Calculated properties

crystal, theory, remark, result
a-Si22.3O55.6Li22.1, r2SCAN+rVV10, a learned potential made the glass; this method failed its lab check; its conductivities tend to be low, "thermal conductivity (Allen-Feldman, 600 K) 1.28 W m⁻¹ K⁻¹"
amorphous Hf42Si24Zr23Al11 oxide, r2SCAN+rVV10, a learned potential made the glass; this method failed its lab check; its conductivities tend to be low, "thermal conductivity (Allen-Feldman, 100 K) 0.371 W m⁻¹ K⁻¹; thermal conductivity (Allen-Feldman, 150 K) 0.517 W m⁻¹ K⁻¹; thermal conductivity (Allen-Feldman, 200 K) 0.626 W m⁻¹ K⁻¹; thermal conductivity (Allen-Feldman, 250 K) 0.706 W m⁻¹ K⁻¹; thermal conductivity (Allen-Feldman, 400 K) 0.841 W m⁻¹ K⁻¹; thermal conductivity (Allen-Feldman, 500 K) 0.886 W m⁻¹ K⁻¹"
"amorphous antimony-selenium-sulfur (32 at.% Sb, 63 at.% Se and 5 at.% S)", r2SCAN+rVV10, a learned potential made the glass; this method failed its lab check; its conductivities tend to be low, "thermal conductivity (Allen-Feldman, 100 K) 0.152 W m⁻¹ K⁻¹; thermal conductivity (Allen-Feldman, 150 K) 0.161 W m⁻¹ K⁻¹; thermal conductivity (Allen-Feldman, 200 K) 0.165 W m⁻¹ K⁻¹; thermal conductivity (Allen-Feldman, 250 K) 0.167 W m⁻¹ K⁻¹; thermal conductivity (Allen-Feldman, 400 K) 0.169 W m⁻¹ K⁻¹; thermal conductivity (Allen-Feldman, 500 K) 0.169 W m⁻¹ K⁻¹"
a-Al-Zr-Ti-O (cation ratio Al:Zr:Ti = 61:25:14), r2SCAN+rVV10, a learned potential made the glass; this method failed its lab check; its conductivities tend to be low, "thermal conductivity (Allen-Feldman, 100 K) 0.487 W m⁻¹ K⁻¹; thermal conductivity (Allen-Feldman, 150 K) 0.744 W m⁻¹ K⁻¹; thermal conductivity (Allen-Feldman, 200 K) 0.942 W m⁻¹ K⁻¹; thermal conductivity (Allen-Feldman, 250 K) 1.09 W m⁻¹ K⁻¹; thermal conductivity (Allen-Feldman, 400 K) 1.33 W m⁻¹ K⁻¹; thermal conductivity (Allen-Feldman, 500 K) 1.41 W m⁻¹ K⁻¹"
a-Ti-Zr-Ta-O (cation ratio Ti:Zr:Ta = 67:20:13), r2SCAN+rVV10, a learned potential made the glass; this method failed its lab check; its conductivities tend to be low, "thermal conductivity (Allen-Feldman, 100 K) 0.463 W m⁻¹ K⁻¹; thermal conductivity (Allen-Feldman, 150 K) 0.681 W m⁻¹ K⁻¹; thermal conductivity (Allen-Feldman, 200 K) 0.842 W m⁻¹ K⁻¹; thermal conductivity (Allen-Feldman, 250 K) 0.958 W m⁻¹ K⁻¹; thermal conductivity (Allen-Feldman, 400 K) 1.15 W m⁻¹ K⁻¹; thermal conductivity (Allen-Feldman, 500 K) 1.21 W m⁻¹ K⁻¹"
amorphous Y2O3, r2SCAN+rVV10, a learned potential made the glass; this method failed its lab check; its conductivities tend to be low, "thermal conductivity (Allen-Feldman, 600 K) 1.03 W m⁻¹ K⁻¹"
a-Ga-Ge-In-Zn-O (cation ratio Ga:Ge:In:Zn = 29:29:29:13), r2SCAN+rVV10, a learned potential made the glass; this method failed its lab check; its conductivities tend to be low, "thermal conductivity (Allen-Feldman, 100 K) 0.411 W m⁻¹ K⁻¹; thermal conductivity (Allen-Feldman, 150 K) 0.533 W m⁻¹ K⁻¹; thermal conductivity (Allen-Feldman, 200 K) 0.612 W m⁻¹ K⁻¹; thermal conductivity (Allen-Feldman, 250 K) 0.667 W m⁻¹ K⁻¹; thermal conductivity (Allen-Feldman, 400 K) 0.753 W m⁻¹ K⁻¹; thermal conductivity (Allen-Feldman, 500 K) 0.780 W m⁻¹ K⁻¹"
"amorphous germanium-antimony-selenium (19 at.% Ge, 17 at.% Sb and 64 at.% Se)", r2SCAN+rVV10, a learned potential made the glass; this method failed its lab check; its conductivities tend to be low, "thermal conductivity (Allen-Feldman, 100 K) 0.125 W m⁻¹ K⁻¹; thermal conductivity (Allen-Feldman, 150 K) 0.133 W m⁻¹ K⁻¹; thermal conductivity (Allen-Feldman, 200 K) 0.136 W m⁻¹ K⁻¹; thermal conductivity (Allen-Feldman, 250 K) 0.138 W m⁻¹ K⁻¹; thermal conductivity (Allen-Feldman, 400 K) 0.140 W m⁻¹ K⁻¹; thermal conductivity (Allen-Feldman, 500 K) 0.140 W m⁻¹ K⁻¹"
amorphous Zr66Ti34 oxide, r2SCAN+rVV10, a learned potential made the glass; this method failed its lab check; its conductivities tend to be low, "thermal conductivity (Allen-Feldman, 100 K) 0.485 W m⁻¹ K⁻¹; thermal conductivity (Allen-Feldman, 150 K) 0.705 W m⁻¹ K⁻¹; thermal conductivity (Allen-Feldman, 200 K) 0.864 W m⁻¹ K⁻¹; thermal conductivity (Allen-Feldman, 250 K) 0.977 W m⁻¹ K⁻¹; thermal conductivity (Allen-Feldman, 400 K) 1.16 W m⁻¹ K⁻¹; thermal conductivity (Allen-Feldman, 500 K) 1.21 W m⁻¹ K⁻¹"
"amorphous gallium-germanium-selenium (11 at.% Ga, 40 at.% Ge and 49 at.% Se)", r2SCAN+rVV10, a learned potential made the glass; this method failed its lab check; its conductivities tend to be low, "thermal conductivity (Allen-Feldman, 600 K) 0.221 W m⁻¹ K⁻¹"
amorphous Ge16Sb16Se68, r2SCAN+rVV10, a learned potential made the glass; this method failed its lab check; its conductivities tend to be low, "thermal conductivity (Allen-Feldman, 600 K) 0.138 W m⁻¹ K⁻¹"
amorphous Si66N34 at 2.551 g/cm³, r2SCAN+rVV10, a learned potential made the glass; this method failed its lab check; its conductivities tend to be low, "thermal conductivity (Allen-Feldman, 600 K) 1.03 W m⁻¹ K⁻¹"
a-Zr-Ba-O (cation ratio Zr:Ba = 56:44), r2SCAN+rVV10, a learned potential made the glass; this method failed its lab check; its conductivities tend to be low, "thermal conductivity (Allen-Feldman, 600 K) 0.688 W m⁻¹ K⁻¹"